First-principles data

DFT (r2SCAN) run on Sc(Se2O6)(SeO3) [Cc, no. 9] finished: E_form = -1.24 eV atom⁻¹
r²SCAN+rVV10 run on CuIn3Se5 [P1, no. 1] finished: E_form = -0.61 eV atom⁻¹
DFT (r2SCAN) run on Ca3Pt4Si4 [Immm, no. 71] finished: E_form = -1.03 eV atom⁻¹
PBE0 run on TbIG (TbIG) finished: E_form = -2.55 eV atom⁻¹
DFT (r2SCAN) run on BaSr2Fe2O6 [I4/mmm, no. 139] (remark: not the ground state) finished: E_form = -2.43 eV atom⁻¹
PET-OMat-S (machine-learned potential) run on Mg2SiGeP4 [I-4, no. 82] finished: E_form = -0.38 eV atom⁻¹
DFT (r2SCAN) run on Li4CrVTe2O12 [P1] finished: E_form = -1.88 eV atom⁻¹
r²SCAN+D3(BJ) run on BaPb2Br5Cl [Cm] (remark: doubtful: it includes the strain energy of another functional's geometry) finished: E_form = -1.75 eV atom⁻¹
MACE-MPA-0 (machine-learned potential) run on Be2CdZnTe4 [P3m1, no. 156] finished: E_form = -0.37 eV atom⁻¹
r²SCAN+rVV10 run on Bi3SbSe3 [P21/m] finished: E_form = -0.24 eV atom⁻¹
hybrid DFT (HSE06) run on KPb4V3O12 [P-3] finished: E_form = -1.99 eV atom⁻¹
DFT (PBEsol) run on Hf4WRu [P4/mmm, no. 123] finished: E_form = -0.16 eV atom⁻¹
DFT (PBEsol) run on LaAuSe2 [Pc, no. 7] finished: E_form = -1.15 eV atom⁻¹
r²SCAN+U run on MgMo2O7 (magnesium dimolybdate) [P2_1/c, no. 14] finished: E_form = -2.19 eV atom⁻¹
hybrid DFT (HSE06) run on MgGa2S4 [R3m] finished: E_form = -0.90 eV atom⁻¹
r²SCAN+rVV10 run on C13H10CuN2O6 [P-1, no. 2] finished: E_form = -0.38 eV atom⁻¹